First-principles data

[DFT (r2SCAN)] ThMg15 (P-6m2), interstitial O: interstitial oxygen binding energy = 4.91 eV, lattice volume expansion due to a single oxygen interstitial = 6.1 Å3, M_tot(host cell + one O atom) − M_tot(host cell) = 0.00 μB